Calculated properties

[a model fitted to full electron-phonon transport (PBEsol, on bands fitted to HSE06's)] MgZnS2 [Pna2_1], carriers: electrons: peak n-type power factor (PF) = 3.6 μW/(cm K²)